Simulation summary

When SmHoNCl3 (space group C2/m) is calculated with r²SCAN+rVV10 shifted to the HSE06 gap, the refractive index at 589 nm in a direction 24° from the a axis is 2.00, the index of refraction at 589 nm for light polarized 52° from the c-axis is 2.08 and the refractive index n along [010] at λ = 589 nm is 2.08. When C-type GaP3O9 (space group Cc) is calculated with r²SCAN shifted to the HSE06 gap, the refractive index n along [010] at λ = 589 nm is 1.61, the refractive index at 589 nm in a direction 60° from the a axis is 1.62 and the index of refraction at 589 nm for light polarized 23° from the c-axis is 1.63. When NiFeF4 (space group Pnc2) is calculated with r²SCAN+U shifted to the HSE06 gap, the na(589 nm) is 1.58, the refractive index n along [010] at λ = 589 nm is 1.56 and the c-axis refractive index at 589 nm is 1.58. We ran r²SCAN shifted to the HSE06 gap on Ho2CuGe4O12 (space group P-1) and found that its refractive index n at 33° from [010] (λ = 589 nm) is 1.71, its index of refraction at 589 nm for light polarized 23° from the c-axis is 1.77 and its refractive index at 589 nm in a direction 50° from the a axis is 1.78. We ran r²SCAN shifted to the HSE06 gap on SrCuPdF6 (space group P312) and found that its refractive index perpendicular to the c axis at 589 nm is 1.54 and its c-axis refractive index at 589 nm is 1.50. We ran r²SCAN shifted to the HSE06 gap + spin-orbit coupling on RaPb(SO4)2 (space group Pmc2_1) and found that its na(589 nm) is 1.81, its refractive index n along [010] at λ = 589 nm is 1.82 and its c-axis refractive index at 589 nm is 1.82. We ran r²SCAN shifted to the HSE06 gap on Li4CuNpO6 (space group C2) and found that its index of refraction at 589 nm for light polarized 32° from the c-axis is 2.02, its refractive index n along [010] at λ = 589 nm is 2.13 and its refractive index at 589 nm in a direction 16° from the a axis is 2.21. We ran r²SCAN shifted to the HSE06 gap on tetrapotassium divanadate (space group C2/m) and found that its index of refraction at 589 nm for light polarized 39° from the c-axis is 1.72, its refractive index n along [010] at λ = 589 nm is 1.82 and its refractive index at 589 nm in a direction 27° from the a axis is 1.83. When AuIn2PuO8 (space group C2/m) is calculated with r²SCAN shifted to the HSE06 gap, the refractive index at 589 nm in a direction 12° from the a axis is 2.29, the index of refraction at 589 nm for light polarized 19° from the c-axis is 2.56 and the refractive index n along [010] at λ = 589 nm is 2.71. We ran r²SCAN shifted to the HSE06 gap + spin-orbit coupling on KSbPo2 (space group C2/c) and found that its index of refraction at 589 nm for light polarized 16° from the c-axis is 3.33, its refractive index n along [010] at λ = 589 nm is 2.83 and its refractive index at 589 nm in a direction 14° from the a axis is 3.49. We ran r²SCAN+rVV10 shifted to the HSE06 gap on copper(II) fluorosulfate (space group P-1) and found that its index of refraction at 589 nm for light polarized 20° from the c-axis is 1.51, its refractive index n at 55° from [010] (λ = 589 nm) is 1.59 and its refractive index at 589 nm in a direction 22° from the a axis is 1.63. We ran r²SCAN+rVV10 shifted to the HSE06 gap on SrH2Cl2 (space group C2/m) and found that its refractive index at 589 nm nearly normal to the ab plane is 1.54, its refractive index n along [010] at λ = 589 nm is 1.59 and its refractive index at 589 nm in a direction 5° from the a axis is 1.61.